DFT results

* Mo5Ta (space group C2/m): r2SCAN+rVV10 unit-cell volume (Z = 2) 190.3 Å³, volume per atom 15.86 Å³
* AgK2P (space group Cmcm): r2SCAN+rVV10 volume of the conventional unit cell (Z = 4) 438.7 Å³, volume per atom 27.42 Å³
* Sr2TlF2 (space group I4/mmm): r2SCAN+rVV10 cell volume (10 atoms) 236.1 Å³
* InMg2AgSe4 (space group Cm): r2SCAN+rVV10 volume of the conventional unit cell (Z = 2) 427.5 Å³, volume per atom 26.72 Å³
* SrFeNiAs2 (space group I-4m2): r2SCAN conventional cell volume 189.7 Å³, number of formula units Z 2, volume per atom 18.97 Å³
* Pb3ZnSTe3 (space group R3m): PBEsol unit-cell volume (hexagonal axes) 882.4 Å³, number of atoms in the cell 24
* La4As2TeS (space group Imma): r2SCAN+rVV10 unit cell volume 943.7 Å³, number of formula units Z 4, volume per atom 29.49 Å³
* weberite-type Na2Te2O7: r2SCANh unit-cell volume 541.2 Å³, number of atoms in the cell 44
* CuPt4Ir2Mn4Li (space group P4/mmm): r2SCAN unit cell volume (Z = 1) 167.3 Å³, volume per atom 13.94 Å³
* ditantalum silicide (space group I4/mcm): PET-OMat-S (machine-learned potential) cell volume (Z = 4) 194.3 Å³
* InK2F5 (space group P4/mmm): LDA unit cell volume (Z = 1) 140.9 Å³, volume per atom 17.62 Å³
* Pr4PdO7 (space group C2/m): r2SCAN+rVV10 unit cell volume (24 atoms) 357.8 Å³, volume per atom 14.91 Å³
* GaVO4 (space group P2/c): PBEsol unit cell volume (Z = 2) 115.7 Å³
* Li2Se2AsPS2 (space group Pm): PBEsol unit cell volume 459.7 Å³, number of atoms in the cell 24, volume per atom 19.15 Å³
* ZnK6Se4 (space group P6_3mc): PET-OMat-S (machine-learned potential) unit cell volume (Z = 2) 734.4 Å³
* ZrHfAl4C5 (space group R3m): PBEsol unit cell volume (hexagonal axes) 389.2 Å³, number of formula units Z 3
* La2CoZrO6 (space group P4/mmm): PET-OMat-S (machine-learned potential) cell volume V 133.4 Å³, number of formula units Z 1, volume per atom 13.34 Å³
* CNTS (space group Fmm2): PBEsol unit cell volume 587.5 Å³, number of atoms in the cell 32
* TiHf3Sr4O11 (space group Pm): SevenNet-0 (machine-learned potential) unit-cell volume (Z = 1) 272.8 Å³
* Ti6PdSb2 (space group P-62m): PET-OMAD-S (machine-learned potential) volume of the unit cell 157.9 Å³, number of atoms in the cell 9
* ordered BiSe0.75S1.25 (space group Cm): r2SCAN+D3(BJ) volume of the unit cell 612.8 Å³, number of atoms in the cell 24
* PbGeSi (space group Cm): MACE-MPA-0 (machine-learned potential) unit cell volume 663.4 Å³, number of atoms in the cell 24
* AlNi4Nb (space group C2/m): r2SCAN conventional cell volume (12 atoms) 145.7 Å³, volume per atom 12.14 Å³
* Cu2ZrP2 (space group P-3m1): r2SCAN cell volume (Z = 1) 76.90 Å³